We ran r²SCAN on Sr2LaTaN4 [Pmn21] and found that its maximum polar LO phonon wavenumber is 797 cm⁻¹. We ran r²SCAN on LaAl3(BO3)4 [R32] and found that its maximum polar LO phonon wavenumber is 1472 cm⁻¹. When CaSnF6 [R-3] is calculated with r²SCAN, the maximum polar LO phonon wavenumber is 637 cm⁻¹. We ran r²SCAN on O3-NaRhO2 [R-3m] and found that its maximum polar LO phonon wavenumber is 621 cm⁻¹.